Calculated properties

r2SCAN+U gives PdV4O9 (P4/n) a volume of the conventional unit cell (28 atoms) of 305.5 Å³. r2SCAN+rVV10 predicts that Co₄Al₃Si (R3, no. 146) has a volume of the conventional unit cell (hexagonal axes, Z = 3) of 272.5 Å³ and a volume per atom of 11.36 Å³. GGA-PBEsol gives CoPdPt₂Se₆ (R3̄, no. 148) a volume of the conventional unit cell (hexagonal axes, Z = 3) of 583.6 Å³. r²SCAN gives La₄CeN₅ (I4, no. 79) a volume of the conventional unit cell of 360.0 Å³ and a number of atoms in the cell of 20. rev-vdW-DF2 gives C₃ClN (P2₁/m, no. 11) a volume of the conventional unit cell of 173.0 Å³, a number of atoms in the cell of 10 and a volume per atom of 17.30 Å³. r²SCAN predicts that La₃YAu₄ (P4/mmm, no. 123) has a volume of the conventional unit cell (8 atoms) of 206.6 Å³. OFR2 gives Ti2WC2 (R3m) a volume of the conventional unit cell (hexagonal axes, Z = 3) of 172.8 Å³. r²SCAN predicts that Ti₃MoCo₄ (R3̄m, no. 166) has a volume of the conventional unit cell (hexagonal axes, 24 atoms) of 321.2 Å³ and a volume per atom of 13.38 Å³. r2SCAN+rVV10 gives Cs₄HgCdSn₂ (Pmma, no. 51) a volume of the conventional unit cell of 715.8 Å³, a number of formula units Z of 2 and a volume per atom of 44.74 Å³. GGA-PBEsol predicts that ReP₂ (P6₃/mmc, no. 194) has a volume of the conventional unit cell (6 atoms) of 92.43 Å³. GGA-PBEsol predicts that HfNi₄Hg (F4̄3m, no. 216) has a volume of the conventional unit cell of 312.5 Å³, a number of formula units Z of 4 and a volume per atom of 13.02 Å³. r²SCAN predicts that Zr₂Ge₂SbTe (P4mm, no. 99) has a volume of the conventional unit cell (Z = 1) of 128.9 Å³. r²SCAN predicts that Os₅PtB₄ (P6̄m2, no. 187) has a volume of the conventional unit cell (10 atoms) of 112.3 Å³. revPBE predicts that YNbO₄ (P2/c, no. 13) has a volume of the conventional unit cell (Z = 2) of 152.8 Å³. HSE gives Ta₆PdPt (Pm3̄, no. 200) a volume of the conventional unit cell of 136.9 Å³ and a number of atoms in the cell of 8. r2SCAN+rVV10 predicts that Th₈Tc₃Te₄S (R3̄m, no. 166) has a volume of the conventional unit cell (hexagonal axes, 48 atoms) of 1392 Å³. GGA-PBEsol predicts that GaAl₂P₃ (P3m1, no. 156) has a volume of the conventional unit cell of 122.1 Å³ and a number of formula units Z of 1. r2SCAN+rVV10 predicts that Ca2Ag2ZnNi7 (Pm) has a volume of the conventional unit cell of 166.6 Å³, a number of formula units Z of 1 and a volume per atom of 13.88 Å³. revPBE+D3 gives K₂Au₂SnS₄ (P1̄, no. 2) a volume of the conventional unit cell (Z = 2) of 470.2 Å³. HSE gives ErFeC₂ (Amm2, no. 38) (remark: doubtful) a volume of the conventional unit cell (8 atoms) of 98.19 Å³ and a volume per atom of 12.27 Å³. r²SCAN gives CsLiMoS₄ (F4̄3m, no. 216) a volume of the conventional unit cell of 1130 Å³ and a number of formula units Z of 4. r2SCAN+rVV10 predicts that Cu₂ZnSiTe₃S (Cm, no. 8) has a volume of the conventional unit cell of 382.1 Å³ and a number of formula units Z of 2. GGA-PBEsol gives HgInGaSe₄ (Aem2, no. 39) a volume of the conventional unit cell of 742.3 Å³ and a number of atoms in the cell of 28. GGA-PBEsol predicts that La2NiO4 (I4/mmm) has a volume of the conventional unit cell of 193.9 Å³ and a number of atoms in the cell of 14. vdW-DF3-opt2 predicts that B3 BeS has a volume of the conventional unit cell of 114.5 Å³ and a number of formula units Z of 4. r²SCAN gives BaPo (Fm-3m) a volume of the conventional unit cell of 373.4 Å³ and a number of formula units Z of 4. r²SCAN gives Y₃Ni₆Si₅ (Immm, no. 71) a volume of the conventional unit cell (28 atoms) of 407.1 Å³ and a volume per atom of 14.54 Å³. r²SCAN gives AlWO₄F (C2/c, no. 15) a volume of the conventional unit cell (Z = 4) of 376.0 Å³. LDA predicts that Zn₅S₄Te (I4̄, no. 82) has a volume of the conventional unit cell of 399.8 Å³ and a number of formula units Z of 2. HSE predicts that RbMgBi (P4/nmm) has a volume of the conventional unit cell (6 atoms) of 216.5 Å³ and a volume per atom of 36.08 Å³. r²SCAN gives LiInCo₄Se₈ (F4̄3m, no. 216) a volume of the conventional unit cell (56 atoms) of 1094 Å³. r²SCAN predicts that KCo₂Al₈Si (Cmmm, no. 65) has a volume of the conventional unit cell (24 atoms) of 410.4 Å³.